Computed values

compound, symmetry, theory, result
PdCu2GeS4, I-42m, r²SCAN, volume of the unit cell (16 atoms) 297.0 Å³; volume per atom 18.56 Å³
Ag2BiTlSe4, C2/m, PET-OMat-S (machine-learned potential), volume of the unit cell 392.8 Å³; number of formula units Z 2
elpasolite cesium lithium lanthanum chloride, Fm-3m, PET-MAD-S 1.6 (machine-learned potential), volume of the unit cell (Z = 4) 1229 Å³; volume per atom 30.74 Å³
potassium tantalum tungsten nitride KTa2W2N5, P-6m2, PBEsol, volume of the unit cell (Z = 1) 110.7 Å³